Computed values

compound & theory & remark & result \\
\hline
Pt$_2$Te$_3$/AlGaN$_2$ (0001) stack & r2SCAN with HSE06 band edges & this method failed its lab check & electron barrier 1.08 eV; hole barrier 3.10 eV \\
LaIr$_2$/3C-SiC (110) stack & r2SCAN with HSE06 band edges & this method failed its lab check & electron barrier 0.71 eV; hole barrier 1.51 eV \\
Pt (100)/SrN$_2$O$_6$ (100) contact & r2SCAN+rVV10 with HSE06 band edges & this method failed a lab check: a barrier's change between two metals on one substrate & electron barrier 1.83 eV; hole barrier 3.95 eV \\
Ga (010) coating on B$_2$O$_3$ (01$\bar{1}$1) (trigonal boria structure) & r2SCAN+rVV10 with HSE06 band edges & - & electron barrier 3.45 eV \\
Bi(0001) on La2O3(0001) (A-type sesquioxide structure) & r2SCAN+rVV10 with HSE06 band edges & - & electron barrier 2.74 eV \\
Mg (10$\bar{1}$1)/AgScSe$_2$ (10$\bar{1}$2) contact & r2SCAN+rVV10 with HSE06 band edges & this method failed a lab check: a barrier's change between two metals on one substrate & electron barrier 0.27 eV; hole barrier 1.08 eV \\
V on InP(001) & r2SCAN with HSE06 band edges & this method failed a lab check: a barrier's change between two contacts on one III–V crystal; this method failed a lab check: a barrier's change between two nitrides or other such compounds on Si or Ge & electron barrier 0.47 eV; hole barrier 0.87 eV \\
Ag (111)/hexagonal MoTe$_2$ (0001) contact & r2SCAN+rVV10 with HSE06 band edges & this method failed a lab check: a barrier's change between two metals on one substrate & electron barrier 0.303 eV; hole barrier 0.905 eV \\
Co2Si on Si(001), with segregated In & r2SCAN with HSE06 band edges & this method failed its lab check & electron barrier 0.55 eV; hole barrier 0.57 eV \\
Ho/GaSb (100) stack & r2SCAN with HSE06 band edges & this method failed a lab check: a barrier's change between two contacts on one III–V crystal; this method failed a lab check: a barrier's change between two nitrides or other such compounds on Si or Ge; 4f levels left out & electron barrier 0.15 eV; hole barrier 0.39 eV \\
ScRh$_3$/InGaAs$_2$ (001) stack & r2SCAN with HSE06 band edges & this method failed its lab check & electron barrier -0.18 eV; hole barrier 0.70 eV \\
Fe$_2$CuGe$_2$/α-Ga$_2$O$_3$ (0001) stack & r2SCAN with HSE06 band edges & this method failed its lab check & electron barrier 1.55 eV; hole barrier 3.07 eV \\
Au(001) on SrF2(110) (fluorite structure) & r2SCAN+rVV10 with HSE06 band edges & - & electron barrier 4.76 eV \\
Re$_2$P/InAlP$_2$ (001) stack & r2SCAN with HSE06 band edges & this method failed its lab check & electron barrier 1.08 eV; hole barrier 1.15 eV \\
Ni (100)/NaCl (100) contact & r2SCAN+rVV10 with HSE06 band edges & this method failed a lab check: a barrier's change between two metals on one substrate & electron barrier 2.07 eV; hole barrier 4.62 eV \\
W(110) on Sn-ended CaSnO3(010) (orthorhombic perovskite structure) & r2SCAN+rVV10 with HSE06 band edges & the interface didn't stay intact & electron barrier 0.55 eV \\
Pm-3m ScAl3(100) on I4/mcm KN3(112) & r2SCAN+rVV10 with HSE06 band edges & this method failed a lab check: a barrier's change between two metals on one substrate & electron barrier 1.51 eV; hole barrier 4.01 eV \\
ScCu/GaAs (100) stack & r2SCAN with HSE06 band edges & this method failed its lab check & electron barrier 0.39 eV; hole barrier 0.83 eV \\
Nb$_3$Pt (111)/tetragonal HfO$_2$ (101) contact, lattice match 2 & r2SCAN+rVV10 with HSE06 band edges & this method failed a lab check: a barrier's change between two metals on one substrate & electron barrier 2.43 eV; hole barrier 3.88 eV \\
P4/mmm TiAlN2(001) [rock salt (100)] on Ia-3d Y3Al5O12(110) & r2SCAN+rVV10 with HSE06 band edges & this method failed a lab check: a barrier's change between two metals on one substrate & electron barrier 0.93 eV; hole barrier 5.32 eV \\
junction between (110)-oriented WSi$_2$ and (001)-oriented Si & DFT (r2SCAN) & an idealized interface; this method failed its lab check & electron barrier 0.59 eV; hole barrier 0.19 eV \\
LaRh (010)/Li$_2$S (111) contact & r2SCAN+rVV10 with HSE06 band edges & this method failed a lab check: a barrier's change between two metals on one substrate & electron barrier 0.858 eV; hole barrier 3.47 eV \\
ScS (100)/MgSe (100) contact & r2SCAN+rVV10 with HSE06 band edges & this method failed a lab check: a barrier's change between two metals on one substrate & electron barrier 0.0746 eV; hole barrier 2.46 eV \\
RhSi/GaAs (100) stack & r2SCAN with HSE06 band edges & this method failed a lab check: a barrier's change between two contacts on one III–V crystal; this method failed a lab check: a barrier's change between two nitrides or other such compounds on Si or Ge & electron barrier 0.666 eV; hole barrier 0.560 eV \\